* Ti2Ga (P63/mmc): MACE-MPA-0 (a learned potential that was trained on PBE), at its own relaxed structure and not DFT's unit-cell volume (Z = 2) 97.50 Å³
* BaHfSe3 (Cmcm): MACE-MPA-0 (machine-learned potential) unit-cell volume (20 atoms) 601.1 Å³
* In4Al2AsP5 (P3m1): PBEsol unit-cell volume (12 atoms) 288.8 Å³
* HgZnTe2 (R3m): PBE unit-cell volume (hexagonal axes, 12 atoms) 402.7 Å³
* Rb5Ba4Ta4O16 (Cmmm): r2SCAN+rVV10 unit-cell volume (Z = 2) 1095 Å³, volume per atom 18.88 Å³
* PbZnSSe (P63mc): rev-vdW-DF2 unit-cell volume 205.0 Å³, number of formula units Z 2
* TiTa2C2 (Immm): PBEsol unit-cell volume (10 atoms) 124.8 Å³
* ordered CdS0.4Te0.6 (Imm2): PBEsol unit-cell volume (20 atoms) 599.6 Å³
* Ba2Pd5Sn3 (Ibam): r²SCAN unit-cell volume (Z = 4) 940.4 Å³
* Au2GaSi2 (Pmm2): r²SCAN unit-cell volume 97.80 Å³, number of formula units Z 1
* CsLiTeBr6 (P312): PET-OMAD-S (machine-learned potential) unit-cell volume 339.7 Å³, number of formula units Z 1
* ZrW3O8 (P1): PBE unit-cell volume (12 atoms) 129.6 Å³
* LiAg2Ga (Fm-3m): PBEsol unit-cell volume 243.7 Å³, number of formula units Z 4
* NaLaHf2O6 (I-42m): SevenNet-0 (machine-learned potential) unit-cell volume 269.6 Å³, number of formula units Z 2
* NbS2 (R-3m): GFN1-xTB (tight binding) unit-cell volume (hexagonal axes, 9 atoms) 144.4 Å³, volume per atom 16.05 Å³
* Zn2PdO4 (Imma): r²SCAN unit-cell volume (Z = 4) 307.4 Å³
* Pb2TiSnO6 (Pmm2): LDA+U unit-cell volume (Z = 1) 128.1 Å³, volume per atom 12.81 Å³
* RbPbClF2 (Cmcm): r²SCAN unit-cell volume 462.6 Å³, number of atoms in the cell 20
* SrC2 (C2/m): vdW-DF3-opt1 unit-cell volume (12 atoms) 224.3 Å³
* RhAl4 (I4/m): r²SCAN unit-cell volume 145.6 Å³, number of formula units Z 2
* Heusler Fe2MnAl (Fm-3m): PBE unit-cell volume (Z = 4) 182.2 Å³, volume per atom 11.39 Å³
* C15 NbCo2 (Fd-3m): PBEsol unit-cell volume 293.5 Å³, number of atoms in the cell 24
* CaInMoF6 (P-31c): r2SCAN+U unit-cell volume (18 atoms) 332.8 Å³
* PrNi2B2C (I4/mmm): SevenNet-0 (machine-learned potential) unit-cell volume (Z = 2) 138.6 Å³, volume per atom 11.55 Å³